Computed values

formula, space group, method, result
CsLaI4, Cmc21, r2SCAN+rVV10, energy above hull 70 meV/atom; cohesive energy 3.52 eV/atom; density 4.29 g/cm³; formation energy with spin-orbit coupling -1.706 eV/atom
Tl2ScNpS4, P2/m, r2SCAN+rVV10, energy above hull 25 meV/atom; cohesive energy 4.80 eV/atom; density 6.81 g/cm³; formation energy with spin-orbit coupling -1.450 eV/atom
KMn6(P3O10)(P2O7)2, P21/m, r2SCAN+U, energy above hull 0.0 meV/atom; density 3.56 g/cm³
Pb3SeS2, C2/c, r2SCAN+rVV10, energy above hull 6 meV/atom; cohesive energy 3.69 eV/atom; density 7.80 g/cm³; formation energy with spin-orbit coupling -0.549 eV/atom
FeGa2Se3S, P1, r2SCAN meta-GGA, energy above hull 20 meV/atom; cohesive energy 3.62 eV/atom; density 4.66 g/cm³
MnSc2SnO6, R3, r2SCAN+U, energy above hull 35 meV/atom; density 5.02 g/cm³; formation energy with spin-orbit coupling -2.927 eV/atom
MnTl2SiPo4, I-42m, r2SCAN+rVV10, energy above hull 33 meV/atom; cohesive energy 3.02 eV/atom; density 8.46 g/cm³; formation energy with spin-orbit coupling -0.073 eV/atom
NaPuGe2Br8, P-1, r2SCAN+U, energy above hull 38 meV/atom; density 4.39 g/cm³
ordered InSe0.75S0.25, P63mc, r2SCAN+rVV10, energy above hull 8 meV/atom; cohesive energy 3.38 eV/atom; density 5.27 g/cm³
Li2TlGaSe4, I-4, r2SCAN+rVV10, energy above hull 0.0 meV/atom; cohesive energy 3.31 eV/atom; density 5.04 g/cm³; formation energy with spin-orbit coupling -0.878 eV/atom
C10H6AgNO2, P-1, r2SCAN+rVV10, energy above hull 229 meV/atom; cohesive energy 5.39 eV/atom; density 2.32 g/cm³
Mn2ScO5, Pbam, r2SCAN+U, energy above hull 8 meV/atom; density 4.78 g/cm³